First-principles data

| compound | symmetry | method | result |
|---|---|---|---|
| SnGe3S8 | P1, No. 1 | PBEsol | volume of the unit cell 290.1 Å³; number of formula units Z 1; volume per atom 24.18 Å³ |
| Mg4GeP4 | P-43m, No. 215 | r2SCAN | conventional cell volume 196.5 Å³; number of atoms in the cell 9 |
| Ga2AlNAs2 | P3m1 | MACE-MPA-0 (machine-learned potential) | cell volume 112.7 Å³; number of formula units Z 1; volume per atom 18.78 Å³ |
| MgZn3O4 | Amm2 | rigid-ion Morse (force field) | unit cell volume 196.1 Å³; number of atoms in the cell 16 |